Computed values

## Tl₃Cu₂PdBr₈ in P3̄m1, no. 164
r²SCAN+U+rVV10 results
enthalpy of formation: -0.61 eV atom⁻¹

## Rb2LaLuTe4 in P2/m
GGA-PBEsol results
enthalpy of formation: -1.36 eV atom⁻¹

## Ti₂Fe₂Co₂AlGa in P4̄m2, no. 115
RPA@r²SCAN results
enthalpy of formation: -0.48 eV atom⁻¹

## Sc₄Mg₂Zr in Cmmm, no. 65
r²SCAN results
enthalpy of formation: 0.07 eV atom⁻¹

## CaAu₂F₈ in Pnnm, no. 58
r²SCAN results
enthalpy of formation: -2.05 eV atom⁻¹

## Sc3RuCoGa4 in P-6
r²SCAN results
enthalpy of formation: -0.63 eV atom⁻¹

## Y₂AgAu₄Al₃ in P4̄m2, no. 115
r²SCAN results
enthalpy of formation: -0.64 eV atom⁻¹

## CuAg3 in P-6m2
MS-PBEl results
enthalpy of formation: 0.08 eV atom⁻¹

## CaNi₄Sn₁₂ in Im3̄, no. 204
r²SCAN results
enthalpy of formation: -0.14 eV atom⁻¹

## Na₂SiS₃ in Cmc2₁, no. 36
PET-MAD-S 1.6 (machine-learned potential) results
enthalpy of formation: -1.19 eV atom⁻¹

## Sc₂AlSn₂ in Immm, no. 71
r²SCAN results
enthalpy of formation: -0.46 eV atom⁻¹

## CaMg3O4 in Pm-3m
r²SCAN results
enthalpy of formation: -2.88 eV atom⁻¹